Task: estimate the r²SCAN result for Ca2S3Sr in No. 164 (300 K).
Answer: median free path (heat carriers) 26 nm, median speed (heat carriers) 2.8 km/s and median lifetime (heat carriers) 9.6 ps

Task: estimate the r²SCAN result for As5Co5V4 in No. 82 (300 K).
Answer: median free path (heat carriers) 89 nm, median speed (heat carriers) 3.4 km/s and median lifetime (heat carriers) 22 ps

Task: estimate the r2SCAN+U result for MnIn2F6 in P-1 (at 300 K).
Answer: median free path (heat carriers) 7.6 nm, median speed (heat carriers) 2.2 km/s and median lifetime (heat carriers) 3.2 ps

Q: What does r²SCAN give for AgO4PdRh in No. 74 (600 K)?
A: The median free path (heat carriers) is 5.2 nm, the median speed (heat carriers) is 2.2 km/s and the median lifetime (heat carriers) is 2.2 ps.

Q: What does r²SCAN give for AgAuAl2O4 in P-6m2 (at 300 K)?
A: The median free path (heat carriers) is 43 nm, the median speed (heat carriers) is 4.1 km/s and the median lifetime (heat carriers) is 14 ps.

Task: estimate the r2SCAN+rVV10 result for Ba2FeS5Sb in No. 62 (600 K).
Answer: median free path (heat carriers) 14 nm, median speed (heat carriers) 2.0 km/s and median lifetime (heat carriers) 6.7 ps

Q: What does r²SCAN give for GaIrLaO6 in No. 163 (300 K)?
A: The median free path (heat carriers) is 15 nm, the median speed (heat carriers) is 2.6 km/s and the median lifetime (heat carriers) is 6.0 ps.

Task: estimate the r²SCAN result for BaO5PdSm2 in No. 127 (600 K).
Answer: median free path (heat carriers) 4.9 nm, median speed (heat carriers) 2.5 km/s and median lifetime (heat carriers) 2.2 ps

Q: What does r²SCAN give for SrMgZnF6 in P-31c (at 300 K)?
A: The median free path (heat carriers) is 18 nm, the median speed (heat carriers) is 2.8 km/s and the median lifetime (heat carriers) is 6.6 ps.

Q: What does r2SCAN+rVV10 give for Ga5P3Te3 in No. 25 (300 K)?
A: The median free path (heat carriers) is 55 nm, the median speed (heat carriers) is 1.8 km/s and the median lifetime (heat carriers) is 33 ps.

Q: What does r2SCAN+U+rVV10 give for MoO2 in R3m (at 300 K)?
A: The median free path (heat carriers) is 140 nm, the median speed (heat carriers) is 4.9 km/s and the median lifetime (heat carriers) is 23 ps.

Q: What does r²SCAN give for CuInF6 in R-3 (at 600 K)?
A: The median free path (heat carriers) is 16 nm, the median speed (heat carriers) is 3.2 km/s and the median lifetime (heat carriers) is 5.2 ps.

Task: estimate the r²SCAN result for O6RuSrV in No. 143 (600 K).
Answer: median free path (heat carriers) 9.3 nm, median speed (heat carriers) 2.9 km/s and median lifetime (heat carriers) 3.2 ps

Task: estimate the r²SCAN result for Ca4F2O3 in No. 12 (300 K).
Answer: median free path (heat carriers) 22 nm, median speed (heat carriers) 3.4 km/s and median lifetime (heat carriers) 5.4 ps

Q: What does r²SCAN give for Cu2In2SSe3 in No. 5 (300 K)?
A: The median free path (heat carriers) is 240 nm, the median speed (heat carriers) is 2.3 km/s and the median lifetime (heat carriers) is 98 ps.

Task: estimate the r²SCAN result for AgF5Mg2 in No. 63 (300 K).
Answer: median free path (heat carriers) 15 nm, median speed (heat carriers) 2.3 km/s and median lifetime (heat carriers) 6.6 ps

Q: What does r²SCAN give for MnO2S2Sr2Zn in No. 156 (300 K)?
A: The median free path (heat carriers) is 28 nm, the median speed (heat carriers) is 2.5 km/s and the median lifetime (heat carriers) is 9.3 ps.

Q: What does r²SCAN give for GeO5SrZr in No. 15 (300 K)?
A: The median free path (heat carriers) is 3.6 nm, the median speed (heat carriers) is 2.7 km/s and the median lifetime (heat carriers) is 1.5 ps.

Q: What does r²SCAN give for Ca2GaO5Rh in No. 36 (300 K)?
A: The median free path (heat carriers) is 21 nm, the median speed (heat carriers) is 3.0 km/s and the median lifetime (heat carriers) is 5.4 ps.

Task: estimate the r²SCAN result for Ba3MgSi2 in Ibam (at 300 K).
Answer: median free path (heat carriers) 23 nm, median speed (heat carriers) 1.6 km/s and median lifetime (heat carriers) 15 ps

Task: estimate the r²SCAN result for O2RbTl in No. 166 (300 K).
Answer: median free path (heat carriers) 10 nm, median speed (heat carriers) 2.0 km/s and median lifetime (heat carriers) 5.2 ps

Q: What does r2SCAN+U give for CaVP2O7 in P-1 (at 300 K)?
A: The median free path (heat carriers) is 9.3 nm, the median speed (heat carriers) is 3.1 km/s and the median lifetime (heat carriers) is 2.8 ps.

Task: estimate the r²SCAN result for Ca3Cl2Cu2O4 in No. 139 (300 K).
Answer: median free path (heat carriers) 4.9 nm, median speed (heat carriers) 3.0 km/s and median lifetime (heat carriers) 2.0 ps

Task: estimate the r²SCAN result for trizinc diarsenate (Zn3(AsO4)2) in No. 14 (300 K).
Answer: median free path (heat carriers) 6.7 nm, median speed (heat carriers) 2.3 km/s and median lifetime (heat carriers) 3.2 ps

Q: What does r2SCAN+rVV10 give for Ba2GaGeN in No. 11 (600 K)?
A: The median free path (heat carriers) is 17 nm, the median speed (heat carriers) is 2.0 km/s and the median lifetime (heat carriers) is 7.6 ps.

Q: What does r²SCAN give for CaGe2MgO6 in No. 15 (600 K)?
A: The median free path (heat carriers) is 11 nm, the median speed (heat carriers) is 3.3 km/s and the median lifetime (heat carriers) is 3.1 ps.

Q: What does r²SCAN give for NbO8Sb3 in No. 7 (600 K)?
A: The median free path (heat carriers) is 4.5 nm, the median speed (heat carriers) is 2.3 km/s and the median lifetime (heat carriers) is 2.1 ps.

Q: What does r²SCAN give for Cu2HgSnS4 in I-42m (at 300 K)?
A: The median free path (heat carriers) is 29 nm, the median speed (heat carriers) is 1.9 km/s and the median lifetime (heat carriers) is 17 ps.

Task: estimate the r²SCAN result for LiGe2N3 in Cmc21 (at 300 K).
Answer: median free path (heat carriers) 210 nm, median speed (heat carriers) 3.9 km/s and median lifetime (heat carriers) 48 ps

Task: estimate the r²SCAN result for Ba3HfO9Rh2 in No. 164 (300 K).
Answer: median free path (heat carriers) 37 nm, median speed (heat carriers) 3.1 km/s and median lifetime (heat carriers) 11 ps

Q: What does r²SCAN give for AgSc5S8 in F-43m (at 600 K)?
A: The median free path (heat carriers) is 24 nm, the median speed (heat carriers) is 2.4 km/s and the median lifetime (heat carriers) is 9.3 ps.

Q: What does r²SCAN give for AuNa3S2 in No. 167 (300 K)?
A: The median free path (heat carriers) is 24 nm, the median speed (heat carriers) is 1.8 km/s and the median lifetime (heat carriers) is 13 ps.